Simulation summary

A (11-22) slab of Co4LaB (No. 191) (Co termination above 2 Co) was studied in r2SCAN, where its μ_loc (topmost Co atoms) equals 1.36 Bohr magnetons. Within r2SCAN+U, the (131) surface of MgCr2O4 (Cmcm) (ending in half a plane of O over half a plane of MgO, half a plane of Cr2O, half a plane of MgO, half a plane of O and O) is found to have a μ_loc (topmost Cr atoms) of 2.34 Bohr magnetons. The (101) surface of Ba2Gd(BO3)2Cl (P21/m) (ending in Cl over 2 O) was studied in r2SCAN, where its μ_loc (topmost Gd atoms) equals 6.81 Bohr magnetons. Within r2SCAN, a (001) slab of CuCaO2 (No. 65) (half a layer of Ca termination above CuO2) (remark: The ionisation energy lies outside the usual range, so it may be wrong) is found to have a μ_loc (topmost Cu atoms) of 0.53 Bohr magnetons.